formula  space group  functional  result
TaNbSe8  P422  PET-OMAD-S (machine-learned potential)  volume of the conventional unit cell 219.6 Å³; number of atoms in the cell 10
Ba5SrZn2  No. 139  r²SCAN+SOC  volume of the conventional unit cell 770.4 Å³; number of atoms in the cell 16
TaVO4  No. 65  CHGNet 0.3.0 (machine-learned potential)  unit cell volume (Z = 2) 138.6 Å³
CdTl4Sb4Se  No. 160  SevenNet-l3i5 (machine-learned potential)  unit-cell volume (hexagonal axes, Z = 3) 1120 Å³
SrN2  No. 15  r²SCAN-L  unit cell volume (12 atoms) 183.1 Å³
B20 CoSi  -  WC  cell volume V (Z = 4) 84.66 Å³; volume per atom 10.58 Å³
Os2WGe  No. 225  DFT-r2SCAN  volume of the conventional unit cell 235.7 Å³; number of formula units Z 4
ZnInPS  No. 160  DFT-HSE06  unit cell volume (hexagonal axes) 277.3 Å³; number of formula units Z 3
NaPr3Ge4O13  No. 2  DFT-r2SCAN  volume of the conventional unit cell (42 atoms) 565.3 Å³; volume per atom 13.46 Å³
fergusonite LuTaO4  No. 15  SevenNet-l3i5+D3(BJ) (machine-learned potential)  volume of the unit cell 282.3 Å³; number of atoms in the cell 24; volume per atom 11.76 Å³
beta1-Cu3Al  -  PET-OMAD-S (machine-learned potential)  volume of the conventional unit cell (16 atoms) 191.9 Å³; volume per atom 11.99 Å³
Rb2KInF6  No. 225  DFT-PBEsol  unit cell volume 759.2 Å³; number of formula units Z 4; volume per atom 18.98 Å³
hexagonal La2O3  -  DFT-r2SCAN  conventional cell volume 82.15 Å³; number of atoms in the cell 5
LaFe4Sb12  Im-3  revPBE  conventional cell volume (Z = 2) 789.1 Å³; volume per atom 23.21 Å³
Ti3CN2  No. 71  PET-MAD-S 1.6 (machine-learned potential)  unit cell volume (12 atoms) 117.4 Å³; volume per atom 9.781 Å³
SnTaS2  No. 166  DFT-PBEsol  volume of the unit cell (hexagonal axes) 493.2 Å³; number of atoms in the cell 24; volume per atom 20.55 Å³
Rb2PdHBr6  No. 12  r²SCAN+rVV10  unit cell volume (20 atoms) 563.0 Å³; volume per atom 28.15 Å³
Cd3Mg4O7  No. 44  DFT-r2SCAN  unit cell volume 380.7 Å³; number of formula units Z 2; volume per atom 13.60 Å³
Sr2ZrTiO6  No. 225  DFT-r2SCAN  conventional cell volume 521.6 Å³; number of formula units Z 4; volume per atom 13.04 Å³
KNaLaNbO5  No. 129  DFT-r2SCAN  volume of the unit cell (18 atoms) 277.9 Å³
Mn3NiP4  No. 6  MACE-MPA-0 (machine-learned potential)  conventional cell volume 91.40 Å³; number of formula units Z 1
scheelite-type RbReO4  -  DFT-r2SCAN  unit-cell volume (Z = 4) 451.0 Å³
CaAg6Si2  No. 123  DFT-r2SCAN  cell volume 165.1 Å³; number of atoms in the cell 9
Si2Se  Pmmn  optB86b-vdW  cell volume V (6 atoms) 131.8 Å³
K2CdMnBr6  No. 14  r²SCAN+U+rVV10  volume of the conventional unit cell (20 atoms) 585.2 Å³; volume per atom 29.26 Å³
AgBGeS4  No. 82  DFT-r2SCAN  conventional cell volume 279.7 Å³; number of formula units Z 2
SrLaON  No. 14  DFT-PBE  cell volume (16 atoms) 293.9 Å³
Al4NP2Sb  No. 38  DFT-PBEsol  cell volume (16 atoms) 306.2 Å³
ZrAgGa2  No. 123  DFT-HSE06  conventional cell volume (Z = 1) 70.52 Å³
TiSe5  No. 63  r²SCAN+D4  volume of the unit cell 590.2 Å³; number of formula units Z 4; volume per atom 24.59 Å³
Ta2WRu2  No. 107  DFT-r2SCAN  unit cell volume (Z = 2) 158.7 Å³
Sr2Pd3P3  No. 71  DFT-r2SCAN  cell volume (32 atoms) 612.2 Å³; volume per atom 19.13 Å³